Simulation summary

## CuCoF6 in P-1
r2SCAN+U results
G-modulus: 42.3 GPa
elastic modulus: 94.2 GPa
Poisson's ratio σ: 0.11
ρ: 4.27 g/cm^3
hydrostatic bulk modulus: 34.4 GPa
A_U: 2.7

## Ti2SiP3 in P-4m2
r2SCAN results
V_zz at the Ti nucleus: 1.33 ×10²¹ V/m²
EFG asymmetry (Ti): 0.46
absolute value of the nuclear quadrupole coupling constant of titanium: 7.93 MHz
highest NQR transition frequency for Ti: 1.66 MHz
V_zz at the Si nucleus: -6.50 ×10²¹ V/m²
EFG asymmetry (Si): 0.00

## calcium gold silicide CaAu2Si2 in P4/nmm
r2SCAN results
CIELAB lightness L*: 75
CIELAB red-green coordinate a*: 9
b* (CIELAB color): 5
C*_ab: 10

## ordered In0.125Ga0.875Sb in F-43m, (110) surface plane, Ga4Sb4 termination above InGa3Sb4, from the bulk band edges
HSE06 results
CBM depth below vacuum: 4.18 eV

## CaTlSbCl6 in P312, (11-20) surface plane, t_film = 10.5 Å
HSE06 results
specific surface energy: 0.15 J/m²

## interface between Hf5Ge3 and diamond (111)
r2SCAN with HSE06 band edges results
remark: this method failed its lab check
electron Schottky barrier: 3.98 eV
hole Schottky barrier: 1.32 eV

## ordered Mg0.5Zn0.5Sc2Ag in R-3m
optB86b-vdW results
density of states within about 0.2 eV of the Fermi energy: 1.078 states/eV per atom

## MgNi2O4 in C2/m, Ge substituting for Ni (site 1 of 3), 1 in 8
PBEsol results
spin polarization near the Fermi level: 79.19 %
total spin moment m_s of the cell: 8 Bohr magnetons
largest local spin magnetic moment μ_spin: 1.254 Bohr magnetons

## B10Co8Fe82 glass
r2SCAN results
remark: a learned potential made the glass
harmonic specific heat at 100 K: 0.236 J/g·K
harmonic specific heat at 150 K: 0.330 J/g·K
harmonic specific heat at 200 K: 0.382 J/g·K
harmonic specific heat at 250 K: 0.412 J/g·K
harmonic specific heat at room temperature: 0.431 J/g·K
harmonic specific heat at 400 K: 0.452 J/g·K

## zirconium silicide Zr5Si in Cmmm
r2SCAN results
remark: metallic, and in good metals electrons carry most of the heat
bulk/shear modulus ratio: 4.28
compressional wave velocity: 4.60 km s⁻¹
shear-wave speed c_s: 1.94 km s⁻¹
average speed of sound: 2.19 km s⁻¹
Debye temperature: 236 K
minimum lattice thermal conductivity κ_min: 0.62 W/(m·K)

## intermetallic Sr3Rh in Cmcm
r2SCAN+rVV10 results
reflectivity (450 nm): 50 %
reflectivity (550 nm): 49 %
reflectivity (633 nm): 54 %
reflectivity (650 nm): 54 %

## calcium lead telluride Ca3PbTe4 in Pm-3m
Meep, on r2SCAN+rVV10 with the gap of HSE06 results
ER of the wire-grid polarizer (WGP) at 248 nm: 36.5 dB
pass-axis transmittance of the wire grid at 248 nm: 43 %

## interface between Mo2C and GaAs (110)
r2SCAN with HSE06 band edges results
remark: this method failed a lab check: a barrier's change between two contacts on one III–V crystal; this method failed a lab check: a barrier's change between two nitrides or other such compounds on Si or Ge
electron Schottky barrier: 0.31 eV
hole Schottky barrier: 0.91 eV

## barium yttrium manganese sulfide BaYMnS4 in P-1
r2SCAN results
net magnetization: 0.00 μ_B/atom

## gold gallium tantalum selenide Au2GaTa2Se4 in P3m1
r2SCAN+rVV10 results
total DOS at the Fermi energy calculated with SOC: 0.43 per eV per atom

## intermetallic SrNi2Pb2 in I4/mmm
vdW-DF3-opt2 results
volume: 23.0 Å^3/atom

## HgZn7Se8 in P3m1
PET-MAD-S 1.6 (machine-learned potential) results
lowest optical-branch frequency at the BZ center (negative for an imaginary mode): 19.35 cm-1
mean phonon thermal conductivity κ_ph at a temperature of 300 K: 3.113 W/(m·K)
300 K lattice thermal conductivity (LTC) transverse to the c axis: 4.071 W/(m·K)
κ_ph ∥ c at room temperature: 1.197 W/(m·K)
average lattice thermal conductivity of the isotopically pure crystal at room temperature: 3.270 W/(m·K)

## t-hafnium dioxide
r2SCAN results
specific heat capacity at constant volume c_V (T = 298 K): 0.269 J/g·K

## intermetallic Zr4Ru in I4/m
r2SCAN results
elastic stiffness constant C11: 172 GPa
elastic stiffness constant C12: 87.0 GPa
elastic stiffness constant C13: 74.7 GPa
elastic stiffness constant C33: 206 GPa
elastic stiffness constant C44: 48.1 GPa
elastic stiffness constant C66: 50.0 GPa

## CoNiCu2 in R-3m, (11-20) surface, 4.9 Å film
PBEsol results
vacuum work function: 4.55 eV

## Na6GaP3 in P-1
r2SCAN results
elastic stiffness constant C45: 0.2 GPa
elastic stiffness constant C46: -2.6 GPa
elastic stiffness constant C56: 0.0 GPa

## Y2VO4(PO4) in I-4m2
HSE06 results
calculated E_g: 4.67 eV

## lithium uranium tungsten oxide Li2U4W4O25 in C2/c
r2SCAN results
V_zz at the Li nucleus: -0.132 ×10²¹ V/m²
EFG asymmetry (Li): 0.95
absolute value of the nuclear quadrupole coupling constant of lithium: 0.127 MHz
highest NQR transition frequency for Li: 0.073 MHz

## La6GeP2Se3 in C2/m
r2SCAN+rVV10 results
CIELAB lightness L*: 56
CIELAB red-green coordinate a*: -2
b* (CIELAB color): -9
C*_ab: 9

## silver vanadium fluoride AgVF6 in R-3m
r2SCAN results
enthalpy of formation: -2.53 eV atom⁻¹

## ScRuPdAl in F-43m
r2SCAN results
plasma energy ħω_p: 2.77 eV
root mean square (RMS) electron velocity on the Fermi surface: 4.90 ×10⁵ m/s
λ × ρ_0: 35.1 ×10⁻¹⁶ Ω m²

## ammonium tribromostannate(II) in Pnma
HSE06 results
calculated direct gap E_g^dir: 3.53 eV

## ordered Hg0.2Cd0.8S in R3m, p-type carriers
r2SCAN+SOC results
remark: The undoped crystal's own electrons and holes change the coefficient by 10 μV/K or more up to 10¹⁸ per cm³ at 900 K, and the second set's often at heavier doping and lower temperature too. Those values hang on the gap, and on giving electrons and holes the same relaxation time. r2SCAN usually makes a gap too narrow. HSE06 gives these bands a gap of 1.54 eV
maximum power factor divided by relaxation time at room temperature: 6.0 ×10¹⁰ W/(m K² s)
maximum power factor divided by relaxation time at 600 K: 13 ×10¹⁰ W/(m K² s)

## copper niobium germanide CuNbGe in I4/mmm
HSE06 results
enthalpy of formation: -0.37 eV atom⁻¹

## rubidium chromium tin sulfide RbCrSnS4 in Pm
r2SCAN+rVV10 shifted to the HSE06 gap results
calculated absorption onset relative to the band gap: 0.56 eV
threshold energy for direct absorption of 10 per micrometer: 3.18 eV
linear absorption coefficient (direct transitions, 589 nm): 0.00 per μm
theoretical maximum power conversion efficiency of a 0.5 μm thick solar cell from direct absorption: 8.7 %

## silver chromium thiophosphate in P2/c
r2SCAN+rVV10 and PBEsol+U results
wavenumber of the highest-lying longitudinal polar phonon: 658 cm-1

## platinum tin sulfide PtSnS3 in Pnma
r2SCAN+rVV10 results
reflectivity (450 nm): 43 %
reflectivity (550 nm): 43 %
reflectivity (633 nm): 40 %
reflectivity (650 nm): 39 %